Calculated properties

At the r²SCAN level, Gd2Cu2Cd intermetallic [P4/mbm] shows an energy above the convex hull of 11 meV per atom, an atomization energy per atom of 3.64 eV/atom, a N(E_F) of 0.73 per eV per atom, a bare electronic specific heat coefficient γ of 8.65 mJ/(mol K²) and a mass density of 8.56 g/cm³.

At the r²SCAN level, La7Pt5In6Ge3 [P-6] shows an energy above the convex hull of 0.0 meV per atom, an atomization energy per atom of 4.94 eV/atom, a N(E_F) of 0.47 per eV per atom, a bare electronic specific heat coefficient γ of 23.1 mJ/(mol K²), a mass density of 9.17 g/cm³ and a DFT+SOC formation energy of -1.032 eV/atom.